DFT results

With r2SCAN+U+rVV10, we obtain for monoclinic AgCa₂Cl₈Mn in P2/m, No. 10 a cell volume of 298.2 Å³, a number of formula units Z of 1 and a volume per atom of 24.85 Å³.
With r2SCAN meta-GGA, we obtain for tetragonal Al₈Cu₅Ir₂ in P4/mmm, No. 123 a cell volume (15 atoms) of 205.5 Å³.
Calculations on tetragonal O₅Pt₂Y₂ in P4₂/m, No. 84 with PET-OMat-S (machine-learned potential) yield a cell volume (Z = 2) of 232.0 Å³ and a volume per atom of 12.89 Å³.
Calculations on tetragonal Ba₅In₈La₂Sr in I4/mmm, No. 139 with r2SCAN meta-GGA yield a cell volume of 1153 Å³, a number of atoms in the cell of 32 and a volume per atom of 36.04 Å³.
With r2SCAN meta-GGA, we obtain for Sc6InGaAl4N12 in Cm a cell volume of 619.6 Å³ and a number of atoms in the cell of 48.
Calculations on LiInCo4Se8 in F-43m with GGA-PBEsol yield a cell volume (56 atoms) of 1063 Å³.
With revPBE+D3, we obtain for K3Nb2AsSe11 in Cc a cell volume (Z = 4) of 1778 Å³ and a volume per atom of 26.15 Å³.
With GGA-PBEsol, we obtain for cubic AsRhS in P2₁3, No. 198 a cell volume (12 atoms) of 191.6 Å³.
Calculations on X1-Lu₂O₅Si with r2SCAN meta-GGA yield a cell volume (32 atoms) of 388.8 Å³.
With AM05, we obtain for tetragonal Al₃As₂Sb in I4̄m2, No. 119 a cell volume (12 atoms) of 300.5 Å³ and a volume per atom of 25.04 Å³.
Calculations on triclinic O₂₄P₆SnV₅ in P1, No. 1 with r2SCAN+U yield a cell volume of 439.6 Å³ and a number of atoms in the cell of 36.
With rigid-ion Morse (force field), we obtain for orthorhombic Mg₂O₄Si in Cmc2₁, No. 36 a cell volume (28 atoms) of 255.4 Å³ and a volume per atom of 9.123 Å³.
With SCAN, we obtain for hexagonal TeTi₂ in P6₃/mmc, No. 194 a cell volume (6 atoms) of 118.6 Å³.
With GAM, we obtain for rhombohedral Ba₂La₄O₇S in R3m, No. 160 a cell volume (hexagonal axes) of 936.2 Å³ and a number of formula units Z of 3.
With GGA-PBE, we obtain for anatase HfO₂ a cell volume (12 atoms) of 172.0 Å³.
With PET-OMat-S (machine-learned potential), we obtain for PdNiGeSi in Pmn21 a cell volume of 115.4 Å³, a number of atoms in the cell of 8 and a volume per atom of 14.43 Å³.
Calculations on trigonal Sr₂CN₂H₂ in P3̄m1, No. 164 with PET-MAD-S 1.6 (machine-learned potential) yield a cell volume (Z = 1) of 117.9 Å³ and a volume per atom of 16.84 Å³.
With r2SCAN meta-GGA, we obtain for hcp Pd in P6₃/mmc, No. 194 a cell volume (2 atoms) of 29.98 Å³.
Calculations on cubic InMg₄NbO₈ in F4̄3m, No. 216 with PET-MAD-S 1.6 (machine-learned potential) yield a cell volume of 638.8 Å³ and a number of formula units Z of 4.
Calculations on trigonal BiCl₆MgRb in P312, No. 149 with SCAN yield a cell volume of 286.9 Å³, a number of atoms in the cell of 9 and a volume per atom of 31.88 Å³.
Calculations on cubic F₆LiTa in Fm3̄m, No. 225 with MS-B86bl yield a cell volume of 517.0 Å³ and a number of formula units Z of 4.
With OFR2, we obtain for cubic NbNi₅ in F4̄3m, No. 216 a cell volume (24 atoms) of 275.7 Å³ and a volume per atom of 11.49 Å³.
With BEEF-vdW, we obtain for tetragonal CeOs₂Si₂ in I4/mmm, No. 139 a cell volume (10 atoms) of 172.9 Å³ and a volume per atom of 17.29 Å³.
Calculations on La2ZnSi in P4/mmm with GGA-PBEsol yield a cell volume of 98.20 Å³, a number of atoms in the cell of 4 and a volume per atom of 24.55 Å³.